a photodiode's simulation (drift-diffusion, with HSE06's gap and carriers and r2SCAN+rVV10's spectrum) gives GeSiS3 (C2/m) (remark: for evenly absorbed light, since the calculation absorbs none) a photodiode f_3dB of 10.19 GHz and a saturation current density J_sat of 3716.8 A/cm².
a photodiode's simulation (drift-diffusion, with HSE06's gap and carriers and r2SCAN+rVV10's spectrum) gives SrBi2Se4 (R-3m) a photodiode f_3dB of 4.39 GHz, a bandwidth-efficiency product (BEP) of 3.97 GHz, a saturation current density J_sat of 1024.0 A/cm² and a quantum efficiency η at λ = 850 nm of 91 %.